Simulation summary

- Ta4Os2NiPdSn4 (I-4), -1.5% biaxial strain in the (001) plane: HSE06 cell volume per atom 19 Å3/atom
- AcCd2Ga2 (I4/mmm): r2SCAN cell volume per atom 24 Å3/atom
- Ta5Mn4Ni (P4/mmm), +3% biaxial strain in the (001) plane: r2SCAN cell volume per atom 15 Å3/atom
- B20 RuGe, +0.75% uniaxial strain along [001]: LDA cell volume per atom 14 Å3/atom